Computed values

DFT (r2SCAN) predicts that tetragonal C1 Ga2 Y4 (space group I4/mmm) has a convex hull distance ΔE_hull of 102 meV/atom, a cohesive energy per atom of 4.81 eV atom⁻¹, a DOS(EF) of 0.08 per eV per atom, a band-structure Sommerfeld coefficient γ_band of 1.33 mJ/(mol K²) and a crystal density of 5.00 g cm⁻³.
DFT (r2SCAN) predicts that orthorhombic B14 Cr1 Mg1 (space group Imma) has a convex hull distance ΔE_hull of 68 meV/atom, a cohesive energy per atom of 5.84 eV atom⁻¹, a DOS(EF) of 0.11 per eV per atom, a band-structure Sommerfeld coefficient γ_band of 4.0 mJ/(mol K²) and a crystal density of 3.05 g cm⁻³.
DFT (r2SCAN) gives cubic Fe1 Nb6 Sn1 (space group Pm-3) a convex hull distance ΔE_hull of 50 meV/atom, a cohesive energy per atom of 5.89 eV atom⁻¹, a DOS(EF) of 0.96 per eV per atom, a band-structure Sommerfeld coefficient γ_band of 18.16 mJ/(mol K²), a crystal density of 8.60 g cm⁻³ and a formation enthalpy with spin-orbit coupling of -0.072 eV atom⁻¹.
DFT (r2SCAN) gives YPtZn4 (space group Cmcm) a convex hull distance ΔE_hull of 101 meV/atom, a cohesive energy per atom of 3.10 eV atom⁻¹, a DOS(EF) of 0.45 per eV per atom, a band-structure Sommerfeld coefficient γ_band of 6.30 mJ/(mol K²), a crystal density of 8.65 g cm⁻³ and a formation enthalpy with spin-orbit coupling of -0.482 eV atom⁻¹.
DFT (r2SCAN) predicts that SrAcZn2 (space group Fm-3m) has a convex hull distance ΔE_hull of 11 meV/atom, a cohesive energy per atom of 2.30 eV atom⁻¹, a DOS(EF) of 0.56 per eV per atom, a band-structure Sommerfeld coefficient γ_band of 5.28 mJ/(mol K²), a crystal density of 6.28 g cm⁻³ and a formation enthalpy with spin-orbit coupling of -0.236 eV atom⁻¹.
DFT (r2SCAN) gives trigonal F9 K3 Mg2 Na1 (space group P-3m1) a convex hull distance ΔE_hull of 43 meV/atom, a cohesive energy per atom of 4.14 eV atom⁻¹, a DOS(EF) of 0.69 per eV per atom, a band-structure Sommerfeld coefficient γ_band of 24.3 mJ/(mol K²) and a crystal density of 2.92 g cm⁻³.
r²SCAN+rVV10 gives SrCa2YbSb2O (space group I4mm) a convex hull distance ΔE_hull of 26 meV/atom, a cohesive energy per atom of 4.31 eV atom⁻¹, a DOS(EF) of 0.10 per eV per atom, a band-structure Sommerfeld coefficient γ_band of 1.68 mJ/(mol K²), a crystal density of 5.44 g cm⁻³ and a formation enthalpy with spin-orbit coupling of -1.861 eV atom⁻¹.
DFT (r2SCAN) gives monoclinic Co1 Fe5 Ge6 (space group P2/m) a convex hull distance ΔE_hull of 77 meV/atom, a cohesive energy per atom of 4.27 eV atom⁻¹, a DOS(EF) of 0.46 per eV per atom, a band-structure Sommerfeld coefficient γ_band of 13.0 mJ/(mol K²) and a crystal density of 7.40 g cm⁻³.